Simulation summary

Task: estimate the PBEsol, quasi-harmonic to first order, at constant pressure result for B2C2Pr (P4/mbm, No. 127).
Answer: isobaric heat capacity Cp at 300 K (PBEsol) 73.0 J/(mol K)

Q: What does PBEsol, quasi-harmonic to first order, at constant pressure, with the electrons' part, if any give for CuSiY (P63/mmc, No. 194)?
A: The isobaric heat capacity Cp at 300 K (PBEsol) is 70.8 J/(mol K).

Q: What does PBEsol, quasi-harmonic to first order, at constant pressure give for B6Cr2La (Immm, No. 71)?
A: The isobaric heat capacity Cp at 300 K (PBEsol) is 149.4 J/(mol K).

Task: estimate the PBEsol, quasi-harmonic to first order, at constant pressure, with the electrons' part, if any result for Ni2P4Sr (Fddd, No. 70).
Answer: isobaric heat capacity Cp at 300 K (PBEsol) 157.5 J/(mol K)

Q: What does PBEsol, quasi-harmonic to first order, at constant pressure give for AlO6TeY (P312, No. 149)?
A: The isobaric heat capacity Cp at 300 K (PBEsol) is 162.9 J/(mol K).

Task: estimate the PBEsol, quasi-harmonic to first order, at constant pressure result for Al7Pt2Rh4 (R-3m, No. 166).
Answer: isobaric heat capacity Cp at 300 K (PBEsol) 298 J/(mol K)

Task: estimate the PBEsol, quasi-harmonic to first order, at constant pressure, with the electrons' part, if any result for lithium nitrate (LiNO3) (R-3c, No. 167).
Answer: isobaric heat capacity Cp at 300 K (PBEsol) 87.0 J/(mol K)
When LiNO3 (R-3c) is measured, the heat capacity is 83.3 J/(mol K) (298 K).

Task: estimate the PBEsol, quasi-harmonic to first order, at constant pressure, with the electrons' part, if any result for PbYb2 (P63/mmc, No. 194).
Answer: isobaric heat capacity Cp at 300 K (PBEsol) 78.6 J/(mol K)

Task: estimate the PBEsol, quasi-harmonic to first order, at constant pressure, with the electrons' part, if any result for Al7Hf6 (R-3m, No. 166).
Answer: isobaric heat capacity Cp at 300 K (PBEsol) 303 J/(mol K)

Task: estimate the PBEsol, quasi-harmonic to first order, at constant pressure result for AlB2-type hafnium diboride (HfB2) (P6/mmm, No. 191).
Answer: isobaric heat capacity Cp at 300 K (PBEsol) 48.9 J/(mol K)
Experimentally, HfB2 (P6/mmm) has a heat capacity of 49.45 J/(mol K) (298 K).

Q: What does PBEsol, quasi-harmonic to first order, at constant pressure give for magnesium chromate (MgCrO4) (Cmcm, No. 63)?
A: The isobaric heat capacity Cp at 300 K (PBEsol) is 108.0 J/(mol K).

Q: What does PBEsol, quasi-harmonic to first order, at constant pressure, with the electrons' part, if any give for Mg2Ir5SiB2 (P4/mbm)?
A: The isobaric heat capacity Cp at 300 K (PBEsol) is 218 J/(mol K).

Task: estimate the PBEsol, quasi-harmonic to first order, at constant pressure, with the electrons' part, if any result for PPdSm (P63/mmc, No. 194).
Answer: isobaric heat capacity Cp at 300 K (PBEsol) 72.0 J/(mol K)

Task: estimate the PBEsol, quasi-harmonic to first order, at constant pressure, with the electrons' part, if any result for B2Ru2Y (Fddd, No. 70).
Answer: isobaric heat capacity Cp at 300 K (PBEsol) 102.0 J/(mol K)

Task: estimate the PBEsol, quasi-harmonic to first order, at constant pressure, with the electrons' part, if any result for BiDyRh (F-43m, No. 216).
Answer: isobaric heat capacity Cp at 300 K (PBEsol) 76.8 J/(mol K)

Q: What does PBEsol, quasi-harmonic to first order, at constant pressure give for PbTl3 (Pm-3m, No. 221)?
A: The isobaric heat capacity Cp at 300 K (PBEsol) is 106.4 J/(mol K).

Task: estimate the PBEsol, quasi-harmonic to first order, at constant pressure result for rock-salt zirconium monoboride (ZrB).
Answer: isobaric heat capacity Cp at 300 K (PBEsol) 41.6 J/(mol K)

Task: estimate the PBEsol, quasi-harmonic to first order, at constant pressure, with the electrons' part, if any result for As4Ho3Sc (Pm-3m, No. 221).
Answer: isobaric heat capacity Cp at 300 K (PBEsol) 193.6 J/(mol K)

Task: estimate the PBEsol, quasi-harmonic to first order, at constant pressure, with the electrons' part, if any result for La2Sb3Yb2 (I-4, No. 82).
Answer: isobaric heat capacity Cp at 300 K (PBEsol) 179.2 J/(mol K)

Task: estimate the PBEsol, quasi-harmonic to first order, at constant pressure, with the electrons' part, if any result for BMgRu (Fddd, No. 70).
Answer: isobaric heat capacity Cp at 300 K (PBEsol) 61.5 J/(mol K)

Q: What does PBEsol, quasi-harmonic to first order, at constant pressure, with the electrons' part, if any give for CaPbSn (R3m, No. 160)?
A: The isobaric heat capacity Cp at 300 K (PBEsol) is 74.7 J/(mol K).

Task: estimate the PBEsol, quasi-harmonic to first order, at constant pressure, with the electrons' part, if any result for Nb2Sb3Sn (Fmm2, No. 42).
Answer: isobaric heat capacity Cp at 300 K (PBEsol) 148.2 J/(mol K)

Task: estimate the PBEsol, quasi-harmonic to first order, at constant pressure result for HRe2 (P-3m1, No. 164).
Answer: isobaric heat capacity Cp at 300 K (PBEsol) 56.1 J/(mol K)

Task: estimate the PBEsol, quasi-harmonic to first order, at constant pressure, with the electrons' part, if any result for Ge12Pt4Y (Im-3, No. 204).
Answer: isobaric heat capacity Cp at 300 K (PBEsol) 420 J/(mol K)

Q: What does PBEsol, quasi-harmonic to first order, at constant pressure, with the electrons' part, if any give for ordered Cs0.5Li0.5Br (P4/nmm, No. 129)?
A: The isobaric heat capacity Cp at 300 K (PBEsol) is 52.0 J/(mol K).

Q: What does PBEsol, quasi-harmonic to first order, at constant pressure give for CsUSbO6 (Imma)?
A: The isobaric heat capacity Cp at 300 K (PBEsol) is 182.7 J/(mol K).

Q: What does PBEsol, quasi-harmonic to first order, at constant pressure, with the electrons' part, if any give for CsAgTeBr (P4/nmm)?
A: The isobaric heat capacity Cp at 300 K (PBEsol) is 102.4 J/(mol K).

Task: estimate the PBEsol, quasi-harmonic to first order, at constant pressure, with the electrons' part, if any result for K2NiF4-type F4MgRb2.
Answer: isobaric heat capacity Cp at 300 K (PBEsol) 163.1 J/(mol K)

Q: What does PBEsol, quasi-harmonic to first order, at constant pressure, with the electrons' part, if any give for RbMoRe2As3 (P21/m)?
A: The isobaric heat capacity Cp at 300 K (PBEsol) is 168.0 J/(mol K).

Task: estimate the PBEsol, quasi-harmonic to first order, at constant pressure result for LaOsSi3 (I4mm, No. 107).
Answer: isobaric heat capacity Cp at 300 K (PBEsol) 114.5 J/(mol K)

Q: What does PBEsol, quasi-harmonic to first order, at constant pressure, with the electrons' part, if any give for PrCoO3 (R-3c)?
A: The isobaric heat capacity Cp at 300 K (PBEsol) is 104.5 J/(mol K).

Task: estimate the PBEsol, quasi-harmonic to first order, at constant pressure, with the electrons' part, if any result for Ca5Rh6Sb6 (Im-3m).
Answer: isobaric heat capacity Cp at 300 K (PBEsol) 415 J/(mol K)